DFT results

Within PET-OMat-S (machine-learned potential), Ag2BeS4Ti [I-42m, #121] (uniaxially strained by -2% along [100]) is found to have an elastic strain energy of 0.923 meV/atom and a uniaxial stress σ (positive in tension) of -0.718 GPa.
Within r²SCAN+U, monoclinic Ga$_2$V$_2$O$_7$ [C2/c] (T/K = 600) is found to have a lattice thermal conductivity (κ$_l$) along [100] of 2.2 W/m-K, a b-direction phonon thermal conductivity k$_{ph}$ of 2.0 W/m-K and a κ$_L$,c of 2.2 W/m-K.
Within r²SCAN with HSE06 band edges, substitutional P on the Si site in tetragonal Ag$_4$SiO$_4$ [P4$_2$/n] (chemical potential limit: equilibrium with host decomposition phases) (remark: further charges may be stable) is found to have an E$_f$(q = +1, E$_F$ = E$_{VBM}$) of -0.38 eV, an E$_f$(q = 0, E$_F$ = E$_{VBM}$) of 1.33 eV and an E$_f$(q = -1, E$_F$ = E$_{VBM}$) of 3.36 eV.
Cu2ZrSeS2 [C2/m] was studied in r²SCAN, where its electron effective mass along b equals 0.42 m_0, its electron effective mass m$_e$* at 12° to [101] equals 1.1 m_0 and its conduction-band effective mass at 25° from the c axis equals 2.5 m_0.
Within r²SCAN, Sc5Zr3 [Pmm2] is found to have a plasma energy of 2.08 eV, a Fermi velocity v$_F$ (rms) of 2.10 ×10⁵ m/s, a ρ$_{0λ}$ product of 26.0 ×10⁻¹⁶ Ω m², a smallest principal plasma frequency of 1.64 eV, a maximum Drude plasma frequency of 2.73 eV and a resistivity × MFP along the best axis of 16.0 ×10⁻¹⁶ Ω m².
Substitutional Al on the Si site in tetragonal CeMo$_2$CSi$_2$ [P4/mmm] (sublattice concentration 1/8) was studied in r²SCAN, where its substitution energy equals 0.6 eV.
orthorhombic ordered In$_{0.8}$Ga$_{0.2}$As [Imm2] was studied in SevenNet-l3i5 (machine-learned potential), where its lowest zone-center optical phonon frequency (negative if imaginary) equals 46.55 cm-1.
CdIn2UCl8 [P2/m, #10] was studied in r²SCAN+U, where its average volume per atom equals 32 Å3/atom.
trigonal BaSrPt$_2$As$_2$ [P$\bar{3}$m1] was studied in r²SCAN+rVV10, where its interband ε$_2$ at 0.5 eV equals 1.5, its interband ε$_2$ at 0.75 eV equals 1.7, its interband ε$_2$ at 1 eV equals 8.6, its interband ε$_2$ at 1.25 eV equals 21, its interband ε$_2$ at 1.5 eV equals 21 and its interband ε$_2$ at 2 eV equals 5.8.
Substitutional Zr on the Y site in 2H delafossite YCuO$_2$ was studied in r²SCAN with HSE06 band edges, where its (+/−) transition level above the valence band equals 2.76 eV and its (+/−) transition level below the conduction band equals 1.18 eV.
hexagonal CaScPd$_2$As$_2$ [P6$_3$/mmc] was studied in r²SCAN, where its ρλ figure of merit along the worst transport axis equals 30.0 ×10⁻¹⁶ Ω m².
a Cu$_2$ZnSiS$_4$(010)/CaMg$_2$N$_2$(0001) heterostructure was studied in r²SCAN+rVV10 with HSE06 band edges, where its valence band offset E$_v$(film) − E$_v$(substrate) equals -0.445 eV and its conduction band offset E$_c$(film) − E$_c$(substrate) equals -1.05 eV.
Within HSE, monoclinic CsAuSe$_3$ [C2/c] is found to have a calculated electronic band gap of 1.5 eV.
Within r²SCAN, orthorhombic CaLu$_2$O$_4$ [Cmcm] is found to have a CBM effective mass of 0.71 m_0.
Within r²SCAN+SOC, Na2LiFe3O6 [C2/m] is found to have a calculated electronic band gap of 0.8 eV.
Within r²SCAN, ThPdP2 [I-4m2] is found to have an average volume per atom of 20 Å3/atom.
Pr4B4O11F2 [C2/c] was studied in r²SCAN, where its elastic stiffness constant C$_{11}$ equals 254 GPa, its elastic stiffness constant C$_{12}$ equals 92.9 GPa, its elastic stiffness constant C$_{13}$ equals 83.4 GPa, its elastic stiffness constant C$_{22}$ equals 252 GPa, its elastic stiffness constant C$_{23}$ equals 116 GPa and its elastic stiffness constant C$_{33}$ equals 253 GPa.
a Lu$_2$WO$_6$(001)/Cu$_2$SnS$_3$(010) heterostructure was studied in r²SCAN+rVV10 with HSE06 band edges, where its valence band offset E$_v$(film) − E$_v$(substrate) equals -2.99 eV and its conduction band offset E$_c$(film) − E$_c$(substrate) equals 1.15 eV.
triclinic C$_{14}$H$_{13}$CuN$_5$O$_2$ [P$\bar{1}$] was studied in HSE, where its calculated E$_g$ (direct) equals 2.78 eV.
Within HSE, monoclinic C$_8$H$_7$ClFNO [Cc] is found to have a calculated E$_g$ (direct) of 4.64 eV and a calculated E$_g$ (with SOC) of 4.63 eV.
Within r²SCAN, Ca3In2Ge3 [Cmcm] is found to have an unscreened Drude ħω_p of 1.97 eV, a lowest principal unscreened plasma frequency of 1.68 eV, a lowest volume plasmon energy E$_p$ of 12.90 eV, a solar absorptance of an opaque sample of 47 %, a visible light transmission (VLT) through a 10 nm film of 16 % and an energy width ΔE of the hyperbolic window of 0.00 eV.
Within r²SCAN, Th2Zn17-type Sm$_2$Fe$_{17}$N$_3$ is found to have a N-site V$_{zz}$ of -2.12 ×10²¹ V/m², an asymmetry parameter of the electric field gradient at N of 0.04, a N quadrupolar coupling magnitude of 1.05 MHz and a highest N NQR frequency of 0.794 MHz.
Within HSE, a H interstitial in brannerite-type ZnV$_2$O$_6$ is found to have a (+/0) donor level above the valence band of 2.09 eV and a (+/0) donor level below the conduction band of 1.72 eV.
Within r²SCAN, rhombohedral Ti$_3$Al$_4$C$_6$ [R$\bar{3}$m] is found to have a bulk modulus B of 208 GPa.
Within r²SCANh, triclinic Mg$_{11}$InSe$_4$S$_8$ [P1] is found to have a calculated E$_g$ (with SOC) of 1.44 eV, a ρ$_{calc}$ of 2.74 g/cm^3 and a formation energy ΔE$_{cp}$ relative to the most competing phases of 76 meV/atom.
Within r²SCAN, a monoclinic AgAlSeS(010) slab [Cc] (AgSe termination above Al, from the bulk band edges) is found to have a surface ionisation energy of 6.1 eV.
Within r²SCAN, tetragonal NaSr$_2$YF$_8$ [I$\bar{4}$m2] is found to have a F-site V$_{zz}$ of 2.16 ×10²¹ V/m² and an asymmetry parameter of the electric field gradient at F of 0.13.
Within r²SCAN, monoclinic FeNi$_2$ [C2/m] is found to have a bulk modulus B of 200 GPa.
triclinic C$_{22}$H$_{42}$Si$_2$ [P$\bar{1}$] was studied in r²SCAN+rVV10, where its m$_h$* (4° from b) equals 1.0 m_0 and its effective hole mass along a direction 6° from the a axis equals 7.9 m_0.
Within r²SCAN, rhombohedral RbNa(BF$_4$)$_2$ [R$\bar{3}$m] is found to have a Rb-site V$_{zz}$ of -1.63 ×10²¹ V/m², an asymmetry parameter of the electric field gradient at Rb of 0.00, a Rb quadrupolar coupling magnitude of 5.27 MHz, a highest Rb NQR frequency of 2.63 MHz, a Na-site V$_{zz}$ of -0.70 ×10²¹ V/m² and an asymmetry parameter of the electric field gradient at Na of 0.00.
Within r²SCAN+rVV10, triclinic C$_{11}$H$_8$IN$_3$O$_2$ [P$\bar{1}$] is found to have a number of electrons in occupied 2p states per N atom of 3.4, an occupied N 2p band centre relative to the VBM of -4.31 eV, a number of electrons in occupied 5p states per I atom of 4.9 and an occupied I 5p band centre relative to the VBM of -1.49 eV.
orthorhombic AgSn [Cmmm] was studied in SCAN (remark: doubtful), where its near-Fermi-level density of states (DOS, window half-width ≈ 0.2 eV) equals 0.404 states/eV per atom.